Calculated properties

PET-OMat-S (machine-learned potential) run on Al2GaB2N5 (R3m) (remark: without LO-TO splitting) finished: maximum zone-center phonon frequency (no LO-TO splitting) = 1156 cm^-1